HSE06 hybrid DFT run on CdxZn1−xSe (x = 0.114) (space group P63mc, No. 186), random substitutional alloy finished: calculated Eg = 2.37 eV
r2SCAN meta-GGA run on KO2 (space group Immm, No. 71) finished: D_calc = 2.34 g/cc [measured: KO2 (I4/mmm): density = 2.14 g/cm³ (calculated from lattice constants, X-ray)]
HSE06 hybrid DFT run on CoGe2 (space group C2/m, No. 12), (001) biaxial strain, ε∥ = +3%, ε⊥ = 0 finished: DOS within ~0.2 eV of EF = 0.382 states/eV per atom
HSE12s run on CoPt (space group P4/nmm, No. 129), (100) surface, 10.7 Å thick (remark: doubtful: the cells may be in different spin or electronic states, so their differences needn't come from the stated change) finished: net magnetization = 1.32 μ_B/atom
r2SCAN meta-GGA run on ScCd2Sn (space group P4/mmm, No. 123) finished: zz component of the Sn electric-field-gradient tensor in its principal axis system = 21.6 ×10²¹ V/m², ηQ(Sn) = 0.00
HSE06 hybrid DFT run on ZrFe5B2 (space group Immm, No. 71), ferromagnetic order finished: calculated Eg = 0.00 eV
HSE06 hybrid DFT run on YGeS (space group P4/nmm) finished: lowest q = 0 optical phonon frequency ν_opt (minus sign if imaginary) = -56.90 cm⁻¹
PET-MAD-S 1.6 (machine-learned potential) run on VMoSi3Ge (space group Cm), +4.5% biaxial strain in the (100) plane, other dimensions held finished: ΔE vs. the undeformed cell = 63.74 meV/atom, mean in-plane normal stress in the tension-positive convention = 15.71 GPa
r2SCAN meta-GGA run on LaPdIrO6 (space group P-31c, No. 163) finished: net magnetization = 0.00 μ_B/atom
r2SCAN meta-GGA run on HfCrSi (space group Pnma, No. 62) finished: root-mean-square displacement of silicon atoms along a at 298 K = 0.064 angstrom, b-axis RMS displacement of Si at 298 K = 0.065 angstrom, rms displacement of Si along c at 298 K = 0.073 angstrom
DFT (PBEsol) run on LiAg2SbS4 (space group I-4, No. 82), +0.5% uniaxial deformation along [110] finished: ΔE vs. the undeformed cell = 0.080 meV/atom, σ (uniaxial, tension positive) = 0.227 GPa
r2SCAN+U run on LiMn3Ti2O10 (space group P1) finished: average electron effective mass = 12.00 m0
r2SCAN meta-GGA run on CaCoSi2 (space group P21/m, No. 11) finished: 3d orbital population per Co atom (occupied states) = 8.1, band center ε_3d − EF of occupied Co states = -2.08 eV, 3p orbital population per Si atom (occupied states) = 3.2, band center ε_3p − EF of occupied Si states = -3.51 eV
r2SCAN meta-GGA run on Y3Pd2 (space group P4/mbm) finished: reflectance (λ = 450 nm) = 45 %, reflectance (λ = 550 nm) = 54 %, reflectance (λ = 633 nm) = 57 %, reflectance (λ = 650 nm) = 57 %
r2SCAN+U run on Fr2NpO2Br4 (space group P21/c, No. 14) finished: volume = 35.8 Å³ per atom
r2SCAN+rVV10 run on Ba2SrAg3Bi4 (space group P-4m2, No. 115) (remark: metallic, and in good metals electrons carry most of the heat) finished: ratio of bulk to shear moduli (K/G) = 2.56, vl = 2.90 km/s, transverse speed of sound = 1.47 km/s, mean sound speed = 1.65 km/s, Debye temperature (ΘD) = 155 K, κ_min = 0.32 W/(m K)